DFT results

r2SCAN predicts that Al2AgTa in P4/mmm has a unit cell volume (4 atoms) of 65.48 Å³. revPBE predicts that Cu3AgCl4 in P-43m has a unit cell volume (Z = 1) of 181.4 Å³ and a volume per atom of 22.67 Å³. r2SCAN gives Ni3Hg2S2 in I213 a unit cell volume of 464.5 Å³, a number of formula units Z of 4 and a volume per atom of 16.59 Å³. PET-OMat-S (machine-learned potential) predicts that Ga2Ca in P63/mmc has a unit-cell volume (Z = 2) of 129.4 Å³.